Computed values

Within r²SCAN+U, CaLaMn2O6 (space group P21/m) is found to have a net magnetic moment of 7.0 μB per formula unit.
Within DFT (r2SCAN), YIn (space group Cmcm) is found to have a net magnetic moment of 0.2 μB per formula unit.
AlGeTe (space group R$\bar{3}$m) was studied in r²SCAN+rVV10, where its net magnetic moment equals 0.00 μB per formula unit.
Within EV93, Sr$_{2}$UNiO$_{6}$ (space group Fm$\bar{3}$m) (remark: another spin order may be lower) is found to have a net magnetic moment of 2.0 μB per formula unit.
Ca$_{2}$OsGaO$_{6}$ (space group Fm$\bar{3}$m) was studied in r²SCAN+D3(BJ) (remark: not the ground state), where its net magnetic moment equals 3.0 μB per formula unit.
Mn$_{2}$IrAl (space group Pnma) was studied in DFT (r2SCAN), where its net magnetic moment equals 0.09 μB per formula unit.
Within hybrid DFT (HSE06), AgAuGaInO₄ (space group Pmma) is found to have a net magnetic moment of 0.00 μB per formula unit.
Within r²SCAN+U, Co$_{3}$Sb$_{4}$O$_{6}$F$_{6}$ (space group R3) is found to have a net magnetic moment of 0.00 μB per formula unit.
Within DFT (r2SCAN), MgRu$_{2}$Sb (space group Fm$\bar{3}$m) is found to have a net magnetic moment of 0.00 μB per formula unit.
Within r²SCAN+rVV10, Tl2MgCl2 (space group P-3m1) is found to have a net magnetic moment of 0.00 μB per formula unit.
Within hybrid DFT (HSE06), TlYS2 (space group P63/mmc) is found to have a net magnetic moment of 0.00 μB per formula unit.
Within DFT (r2SCAN), YTiNbO6 (space group Cm) is found to have a net magnetic moment of 0.00 μB per formula unit.
ZnIn$_{2}$S$_{4}$ (space group Cm) was studied in DFT (PBE), where its net magnetic moment equals 0.00 μB per formula unit.
MnH₃AsO₆ (space group P6₃) was studied in r²SCAN+rVV10, where its net magnetic moment equals 0.00 μB per formula unit.
Within DFT (LDA), Zr2NiGe2 (space group C2/m) is found to have a net magnetic moment of 0.00 μB per formula unit.
Ba$_{2}$FeTaO$_{6}$ (space group Fm$\bar{3}$m) was studied in DFT (r2SCAN) (remark: not the ground state), where its net magnetic moment equals 5.0 μB per formula unit.